We ran DFT (r2SCAN) on Sr5Ag2 (C2/c) (remark: metallic, and in good metals electrons carry most of the heat) and found that its bulk-to-shear modulus ratio is 2.73, its v_l is 2.68 km/s, its transverse sound velocity is 1.33 km/s, its Debye-averaged speed of sound is 1.49 km/s, its Debye temp. is 129 K and its glass limit of κ_lat is 0.25 W/(m·K).
We ran DFT (r2SCAN) on Pt4CuZn5 (P4/mmm) and found that its enthalpy of formation is -0.51 eV atom⁻¹.
We ran r2SCAN+rVV10 on Sr8Bi5As (I-4) and found that its resistivity × MFP, worst axis is 48.4 ×10⁻¹⁶ Ω m².
We ran DFT (PBEsol) on InGaV2As4 (Amm2) and found that its cell volume per atom is 23.7 Å3/atom.
We ran r2SCAN+rVV10 with HSE06 band edges on Cr replacing Sn in AgCuZnSnTe4 (I-4) and found that its (1-/0) level relative to the valence band maximum is 0.42 eV and its (1-/0) level's depth below the conduction band minimum is 0.02 eV.
When Sc3MgO (Pm-3m) is calculated with DFT (r2SCAN), the average on-site force constant of Sc is 116 N/m, the average on-site force constant of Mg is 91 N/m and the average on-site force constant of O is 123 N/m.
We ran DFT (r2SCAN) on La2Pt4Ge3Bi (P-4m2) and found that its imaginary part of the dielectric constant due to interband transitions at 0.5 eV is 68, its imaginary part of the dielectric constant due to interband transitions at 0.75 eV is 35, its imaginary part of the dielectric constant due to interband transitions at 1 eV is 26, its imaginary part of the dielectric constant due to interband transitions at 1.25 eV is 23, its imaginary part of the dielectric constant due to interband transitions at 1.5 eV is 21 and its imaginary part of the dielectric constant due to interband transitions at 2 eV is 12.
We ran r2SCAN+rVV10 with HSE06 band edges on interstitial Y in YScSe3 (C2/m) (remark: further charges may be stable) and found that its number of unpaired spins in charge state +3 is 0.00 and its number of unpaired spins in charge state +2 is 1.
When La3FeInS7 (P6_3) (at 300 kelvin) is calculated with DFT (r2SCAN), the a-axis κ_ph within one 100 nm crystallite is 0.62 W/(m·K), the lattice thermal conductivity along the b axis within a single 100 nm grain is 0.62 W/(m·K) and the lattice thermal conductivity along the c axis within a single 100 nm grain is 0.91 W/(m·K).
When a disordered solid solution of FeRhO3 (R-3c) is calculated with r2SCAN+U, the alloy mixing energy E_mix is 20.4 meV per atom, the interaction parameter of mixing Ω_mix is 0.204 eV per shared site, the net spin magnetic moment per atom is 0.00 μ_B/atom, the crystallographic density D_x is 6.60 g/cm^3 and the (V − V_Vegard)/V_Vegard is 0.4 %.
When Hf2Pt9Ag (P4/mmm) is calculated with DFT (r2SCAN), the real part of the relative permittivity at 633 nm is 11 and the absorptive part ε_2 of the complex permittivity for 633 nm light is 37.
When SrZr(BO3)2 (R-3) (temperature: 300) is calculated with hybrid DFT (HSE06), the HSE06 BTE lattice thermal conductivity κ_L in the best-conducting direction at 300 K is 5.31 W/(m·K), the isotopically pure mean κ_L at 300 K (HSE06, BTE) is 4.78 W/(m·K), the Γ_4ph/Γ_total of heat-carrying modes (300 K, BTE, HSE06) is 7.8 %, the cutoff MFP giving half of the total lattice thermal conductivity at 300 K by the BTE with the HSE06 hybrid functional is 20.1 nm, the lattice thermal conductivity along the a axis at 300 K from the Boltzmann transport equation with HSE06 is 5.31 W/(m·K) and the HSE06 phonon thermal conductivity in the b direction at 300 K from Boltzmann transport theory is 5.31 W/(m·K).
When Zr5Ga2Ge (I4/mcm) is calculated with DFT (r2SCAN), the ħω_p is 2.32 eV, the Fermi velocity v_F (rms) is 2.46 ×10⁵ m/s, the product of resistivity and mean free path is 26.6 ×10⁻¹⁶ Ω m², the lowest Drude plasma frequency is 2.24 eV, the maximum Drude plasma frequency is 2.36 eV and the ρλ product along the best axis is 25.0 ×10⁻¹⁶ Ω m².
We ran ωB97X on BaVF6 (R-3m) and found that its cell volume per atom is 14.2 Å3/atom.
When LaAuBi (P6_3/mmc) is calculated with r2SCAN+rVV10, the elastic modulus c11 is 119 GPa, the elastic modulus c12 is 69.6 GPa, the elastic modulus c13 is 40.9 GPa, the elastic modulus c33 is 81.5 GPa and the elastic modulus c44 is 42.5 GPa.
We ran hybrid DFT (HSE06) on Zr3NbGa2N2 (P3m1) and found that its enthalpy of formation is -1.13 eV atom⁻¹.
We ran r2SCAN with HSE06 band edges on Pd on the Ba site in BaPdTeO6 (P312) (remark: further charges may be stable) and found that its number of unpaired spins in charge state 0 is 2, its number of unpaired spins in charge state -1 is 1 and its number of unpaired spins in charge state -2 is 0.00.
We ran DFT (r2SCAN) on YTaFe (P4/nmm) and found that its cell volume per atom is 20.2 Å3/atom.
We ran DFT (r2SCAN) on trititanium aluminide (Pmmn) and found that its average QTAIM charge of Ti is 0.45 e and its average QTAIM charge of Al is -1.34 e.
When Sr4MnTi3O12 (Im-3m) is calculated with Boltzmann equation in the hybrid HSE06, the average phonon linewidth as a percentage of frequency at 300 K from a BTE calculation at the HSE06 level is 3.97 %.
We ran r2SCAN+DMFT at 600 K with a fixed double counting, paramagnetic on titanium monosulfide (P-6m2) and found that its DMFT spectral gap in the paramagnetic state is 0.0 eV, its DMFT mass enhancement 1/Z is 1.19, its largest instantaneous local magnetic moment along one axis from DMFT is 1.56 μB and its largest long-time local moment (z component, paramagnetic DMFT) is 0.05 μB.
We ran r2SCAN+rVV10 on Mg2ScS3 (P-3m1) and found that its rigidity modulus is 60 GPa and its elastic modulus is 148 GPa.
When a (010)-oriented surface of B33 HfNi (top layer Hf, then Ni) is calculated with DFT (r2SCAN), the surface energy σ is 1.81 J m⁻².
We ran TM on a (001)-oriented surface of yttrium disulfide (P2_1/c) (film 15.4 angstroms in thickness) (remark: doubtful: it includes the strain energy of another functional's geometry) and found that its surface energy σ is 0.96 J m⁻².